According to r2SCAN+D4, Zn2V (11-22) (P6/mmm) has an E_surf of 1.81 J/m².
According to r2SCAN, VNb2TaO10 (Cm) (under 6 GPa pressure) has a hole effective mass (harmonic mean over directions) of 1.781 m_0.
According to r2SCAN, Rh7Y4P6 (Im-3m) has a 450 nm reflectance of 46 %, a 550 nm reflectance of 55 %, a 633 nm reflectance of 47 % and a 650 nm reflectance of 46 %.
At the r2SCAN level, TaZrC (C2/m) shows an unscreened Drude plasma frequency ħω_p of 3.40 eV, a lowest bare plasma energy over all polarisations of 3.03 eV, a first (lowest) plasmon energy of 19.23 eV, a solar absorptance of an opaque sample of 50 %, a visible light transmission (VLT) through a 10 nm film of 27 % and a hyperbolic window width of 0.00 eV.